Computed values

Compound, Space group, Functional, Result
orthorhombic Sr₂Si₅N₈, Pmn2₁, HSE06+D3, cell volume V 353.7 Å³; number of atoms in the cell 30
Cs2Pt3S4, Fmmm, optB88-vdW, cell volume V (36 atoms) 975.7 Å³
ZrCrGe, Pnma, GGA-PBE, cell volume V (Z = 4) 200.8 Å³
MnPt7Ge2, I4/mmm, r²SCAN, cell volume V 319.4 Å³; number of formula units Z 2